Simulation summary

Al$_2$GaIn$_2$As$_5$ (Imm2), (010) facet, 8.3 Å slab
functional: HISS+SOC
surface IP: 5.7 eV